Formula  Method  Remark  Undoped Seebeck coefficient (300 K) [μV/K]  Undoped Seebeck coefficient (600 K) [μV/K]  Undoped Seebeck coefficient (900 K) [μV/K]
antiperovskite Y3AlC  r2SCAN+SOC  The undoped crystal's own electrons and holes change the coefficient by 10 μV/K or more up to 10²⁰ per cm³ at 300 K, up to 10²¹ at 600 K and up to 10²¹ at 900 K, and the second set's often at heavier doping and lower temperature too. Those values, of which some even have their sign reversed, hang on the overlap, and on giving electrons and holes the same relaxation time. r2SCAN can close a real gap. HSE06 gives these bands no gap  -34  -27  -22